1. K2TlNpBr6 (space group P21/c, #14): r2SCAN+rVV10 hole effective mass at 2° from the a axis 10 m_e, hole effective mass along the b axis 16 m_e
2. Tl2CaCdF6 (space group P4/mmm): DFT-r2SCAN hole effective mass mh* in the (001) plane 0.70 m_e
3. Sb2O3 (space group P212121, #19): DFT-r2SCAN hole effective mass along [100] 1.6 m_e, hole effective mass along the c axis 1.8 m_e, hole effective mass along the b axis 8.3 m_e
4. ZnInAlTeSe3 (space group P1, #1): r2SCAN+rVV10 hole mass 2° off [11−1] 0.19 m_e, hole mass 12° off [111] 1.1 m_e, effective mass of holes in the [1−10] direction 5.4 m_e
5. Fr3CoO3 (space group P21/m, #11): r2SCAN+U+rVV10 hole band mass in a direction inclined at 4° to [001] 6.1 m_e
6. Cs4SnBr6 (space group R-3c): r2SCAN+rVV10 hole effective mass mh* in the (001) plane 5.6 m_e, hole effective mass along the c axis 8.7 m_e
7. C10H12N2 (space group P21/c, #14): r2SCAN+rVV10 hole band mass in a direction inclined at 9° to [001] 1.4 m_e, hole effective mass along the b axis 2.6 m_e, hole effective mass at 9° from the normal to the bc plane 5.7 m_e
8. TlOCl (space group Pmmn): r2SCAN+rVV10 hole effective mass along the b axis 0.93 m_e, hole effective mass along [100] 3.4 m_e, hole effective mass along the c axis 20 m_e
9. La2TeO6 (space group P321, #150): DFT-r2SCAN hole effective mass mh* in the (001) plane 13 m_e, hole effective mass along the c axis 2.4 m_e
10. K3GdSb2O6 (space group P-3m1, #164): DFT-r2SCAN hole effective mass mh* in the (001) plane 1.0 m_e, hole effective mass along the c axis 1.8 m_e
11. MgMo2O7 (space group P21, #4): DFT-r2SCAN hole effective mass along the b axis 27 m_e, hole effective mass perpendicular to the bc plane 44 m_e
12. MgV2Te2O10 (space group P-1, #2): DFT-r2SCAN hole effective mass at 23° from the b axis 0.75 m_e, hole band mass in a direction inclined at 16° to [001] 2.5 m_e, hole effective mass at 7° from the normal to the bc plane 11 m_e